Computed values

| Formula | Symmetry | Case | Functional | Remark | Result | lab value |
|---|---|---|---|---|---|---|
| tetragonal aluminum vanadium oxide Al2VO4 | P4_122 | - | r2SCAN+U | - | largest local moment 2.13 Bohr magnetons; saturation magnetic polarisation Js 0.00 T; energetic preference for ferromagnetism over the lowest-lying alternative ordering -237 meV per magnetic atom | - |
| amorphous Si27.5Mg8.7O63.8 | - | - | r2SCAN+rVV10 | a learned potential made the glass | average BEC of Mg 1.98 e; average BEC of O -1.63 e; average BEC of Si 3.15 e | - |
| trigonal yttrium scandium indium nitride YSc4InN6 | P3m1 | - | MACE-MPA-0 (machine-learned potential) | - | lowest optical-branch frequency at the BZ center (negative for an imaginary mode) 79.31 cm⁻¹ | - |
| rhombohedral Ni-Pd compound Ni3Pd2 | R-3m | - | DFT-r2SCAN | metallic, and in good metals electrons carry most of the heat | B/G ratio 2.37; longitudinal sound velocity vL 5.34 km/s; shear-wave speed cs 2.77 km/s; mean acoustic wave velocity 3.10 km/s; T_Debye 397 K; minimum lattice thermal conductivity 1.1 W m⁻¹ K⁻¹ | - |
| trigonal ordered Cd0.25Zn0.75O | P3m1 | - | HSE06 with spin–orbit coupling | - | intrinsic S at T = 900 K (DOS scattering model) -924 uV/K | - |
| orthorhombic copper germanium telluride | Imm2 | - | DFT-r2SCAN | - | density of states N(E) averaged over approximately EF ± 0.2 eV 0.155 states/eV per atom | - |
| monoclinic Cu2SiO3(SeO3) | P2_1/c | - | r2SCAN+rVV10 | - | largest local moment 0.67 Bohr magnetons; energetic preference for ferromagnetism over the lowest-lying alternative ordering -19 meV per magnetic atom | - |
| Ca3N2 | P-3m1 | - | WC | doubtful: it includes the strain energy of another functional's geometry | enthalpy of formation -0.83 eV atom⁻¹ | Ca3N2 (hexagonal): formation enthalpy -432 kJ/mol, or -0.895 eV/atom |
| SnWO4 | Cmmm | - | DFT-r2SCAN | - | largest spin magnetic moment in an atom-centered sphere 0.30 Bohr magnetons | - |
| hexagonal Tm-Hg compound TmHg3 | P6_3/mmc | - | DFT-r2SCAN | - | 450 nm reflectance 63 %; 550 nm reflectance 68 %; 633 nm reflectance 76 %; 650 nm reflectance 76 % | - |
| monoclinic lithium tantalum oxide LiTa3O8 | C2/c | oxygen vacancy, at (0.15, 0.05, 0.06), Wyckoff 8f | DFT-HSE06 | further charges may be stable | luminescence band width at 300 K for capture of a hole by the defect with charge +1 0.76 eV | - |
| PtRhF6 | P-1 | - | DFT-r2SCAN | - | principal component of the electric field gradient at the rhodium site -8.52 ×10²¹ V/m²; asymmetry parameter of the electric field gradient at Rh 0.16 | - |
| tetragonal Y-Co-Ag-Au compound Y6Co4AgAu | I4/mmm | - | DFT-r2SCAN | doubtful | enthalpy of formation -0.31 eV atom⁻¹ | - |
| triclinic BaBS3 | P1 | - | r2SCAN and r2SCAN+rVV10 | signs depend on the cell's orientation | Pockels coefficient r13 -1.06 pm/V; Pockels coefficient r61 -0.99 pm/V; Pockels coefficient r23 0.98 pm/V; Pockels coefficient r32 -0.87 pm/V; Pockels coefficient r63 0.83 pm/V; Pockels coefficient r51 -0.64 pm/V | - |
| triclinic strontium vanadium oxide Sr3V2O6 | P-1 | - | r2SCAN+U | - | largest spin magnetic moment in an atom-centered sphere 1.51 Bohr magnetons | - |
| cubic perovskite CsHgF3 | Pm-3m | - | DFT-r2SCAN | - | highest longitudinal-optic (LO) polar mode frequency 412 cm⁻¹ | - |
| YSeS | Immm | - | DFT-r2SCAN | - | ∂Eg/∂p -67.0 meV/GPa; calculated change in band gap per unit volumetric strain 3.85 eV; incompressibility K 57.5 GPa | - |
| trigonal Pb2TeBr2 | P-3m1 | - | r2SCAN+rVV10 | - | calculated smallest direct gap 1.99 eV; calculated band gap including spin-orbit coupling 1.20 eV | - |
| tetragonal Ba-Ca-Ag-Sn compound Ba2CaAg3Sn4 | P-4m2 | - | DFT-r2SCAN | - | principal component of the electric field gradient at the barium site 6.15 ×10²¹ V/m²; asymmetry parameter of the electric field gradient at Ba 0.47; size of the Ba NMR quadrupolar coupling CQ 35.1 MHz; highest nuclear quadrupole resonance frequency of barium 18.2 MHz; principal component of the electric field gradient at the calcium site -1.09 ×10²¹ V/m²; asymmetry parameter of the electric field gradient at Ca 0.00 | - |
| monoclinic CuAl2(SeO3)4 | P2_1/c | - | r2SCAN+rVV10 | - | energy above the ground-state hull 5 meV/atom; cohesive energy per atom 4.48 eV atom⁻¹; crystallographic density Dx 4.19 g/cm³ | - |
| CsKPdCl4 | Pmmm | - | DFT (LDA) | - | lowest optical-branch frequency at the BZ center (negative for an imaginary mode) 68.66 cm⁻¹ | - |
| Th5Sn4 | P63/mcm | - | DFT-r2SCAN | - | enthalpy of formation -0.67 eV atom⁻¹ | - |
| tetragonal Ba-Ca-Zn compound BaCaZn | P4/nmm | (001) surface plane | DFT-r2SCAN | on (001), next to Ba, Ca and Zn | r2SCAN N2* dissociation barrier 0.46 eV; ETS(N2 dissociation, r²SCAN) -0.43 eV; r2SCAN final-state (FS) energy of N2 split into neighbouring adsorbates -1.92 eV | - |
| rhombohedral molybdenum nitride Mo3N4 | R-3m | - | DFT-r2SCAN | - | rigidity modulus 217 GPa; Young modulus 543 GPa | - |